Simulation summary

tin tetrahydride (space group C2/c, No. 15) was studied in PET-OMat-S+D3(BJ) (machine-learned potential) (remark: without LO-TO splitting), where its maximum zone-center phonon frequency (no LO-TO splitting) equals 1868 cm⁻¹.
Within r2SCAN, YZr4Ir5 (space group P4/mmm) is found to have a L* of 70, a CIELAB a* (+ red, − green) of 8, a yellowness (b*) of 3 and a chroma in the CIE L*a*b* colour space of 8.
calcium titanium sulfide (space group Pnma, No. 62) was studied in r2SCAN + spin-orbit coupling (remark: The undoped crystal's own electrons and holes change the coefficient by 10 μV/K or more up to 10¹⁸ per cm³ at 600 K and up to 10¹⁹ at 900 K, and the second set's often at heavier doping and lower temperature too. Those values, of which some even have their sign reversed, hang on the gap, and on giving electrons and holes the same relaxation time. r2SCAN usually makes a gap too narrow. HSE06 gives these bands a gap of 1.00 eV), where its intrinsic Seebeck coefficient along the c axis at 300 K equals 110 uV/K, its intrinsic Seebeck coefficient along the c axis at 600 K equals 16 uV/K and its intrinsic Seebeck coefficient along the c axis at 900 K equals -17 uV/K.
Sc<sub>4</sub>C<sub>2</sub>SbSe (space group P-6m2, No. 187) was studied in PBEsol + spin-orbit coupling, where its median phonon energy weighted by contribution to the resistivity at 77 K equals 5.8 meV.
Within r2SCANh, CaZrTa<sub>2</sub>O<sub>6</sub> (calcium zirconium tantalum oxide) (space group Pmmm, No. 47) is found to have a computed bandgap energy of 0.23 eV.
Within r2SCAN, Zn<sub>2</sub>LaPN<sub>4</sub>(102) surface (space group I-42m, No. 121) (N termination above N and LaZn<sub>2</sub>P) is found to have an E<sub>surf</sub> of 1.55 J m-2.
MnNiP<sub>2</sub> (manganese nickel phosphide) (space group Pmc2<sub>1</sub>, No. 26) was studied in r2SCAN, where its DOS at E<sub>F</sub> equals 0.35 per eV per atom.
HgScTc<sub>2</sub>O<sub>8</sub> (mercury scandium technetium oxide) (space group P-3m1, No. 164) was studied in HSE06, where its size of the largest magnetic moment inside any technetium atomic sphere equals 0.21 Bohr magnetons.